Simulation summary

ordered GaSe$_{0.5}$S$_{0.5}$ (P$\bar{6}$m2, #187) by PBE+D3(BJ) → conventional cell volume 185.9 Å³, number of atoms in the cell 8, volume per atom 23.24 Å³